Computed values

formula; space group; method; quadrupole coupling size (O) [MHz]; highest NQR line (O) [MHz]
Ca3Ga2Si3O12; Ia-3d; DFT (r2SCAN); 4.67; 1.35